Task: estimate the r²SCAN result for ZnYSn2 [P4/mmm] (on the lattice of MgYSn2).
Answer: resistivity times mean free path, ρλ (in the basal plane) 10.40 10⁻¹⁶ Ω m² and resistivity times mean free path, ρλ (along c) 13.56 10⁻¹⁶ Ω m²

Task: estimate the r²SCAN result for BaAgN2 [P4/mmm] (on the lattice of BaAgO2).
Answer: resistivity times mean free path, ρλ (in the basal plane) 7.552 10⁻¹⁶ Ω m² and resistivity times mean free path, ρλ (along c) 12.09 10⁻¹⁶ Ω m²